Calculated properties

CoSe4V2 (space group C2/m, monoclinic), -1% uniaxial strain along [100] by DFT-LDA => electronic density of states near the Fermi level (within about 0.2 eV) 0.715 states/eV per atom, E_strained − E_unstrained 0.962 meV atom⁻¹, uniaxial stress (tension positive) -2.042 GPa
NbSe2, sheet, two layers, turned 180°, Se over Nb by PBE+D3(BJ) => electronic density of states near the Fermi level (within about 0.2 eV) 0.891 states/eV per atom, interlayer binding energy of the bilayer 0.542 J m⁻²